chalcopyrite silver aluminum telluride; DFT (PBEsol); m_h* (harmonic average over directions): 0.233 m₀; arithmetic mean of the Voigt and Reuss shear moduli: 17.59 GPa; VRH Young's modulus: 47.25 GPa; c11: 66.20 GPa; c12: 42.25 GPa; c13: 42.94 GPa
inverse Heusler Fe₂CoSi in F4̄3m, No. 216; DFT (r2SCAN); mean atomic volume: 10.8 Å³/atom
tetragonal BeHF in P4̄, No. 81; r²SCAN+rVV10; net spin moment: 0.00 μB/atom
trigonal InSbNAs in P3m1, No. 156, on the lattice of InGaNAs; DFT (r2SCAN); DOS within ~0.2 eV of E_F: 0.271 states/eV per atom
monoclinic NaAlCrF₆ in Pc, No. 7; DFT (PBEsol); calculated E_g (direct): 0.55 eV
orthorhombic GeF₂ (germanium difluoride) in Pnma, No. 62; hybrid DFT (HSE06); calculated E_g (direct): 5.88 eV
hexagonal InS (indium monosulfide) in P6₃/mmc, No. 194, 2D sheet, 3 layers; MACE-MPA-0+D3(BJ) (machine-learned potential); cleavage energy: 0.33 J/m²
cubic LuPd₂Al in Fm3̄m, No. 225; DFT (r2SCAN); density ρ: 10.06 g/cm³; energy of cohesion: 4.95 eV/atom; total density of states (TDOS) at E_F: 0.44 per eV per atom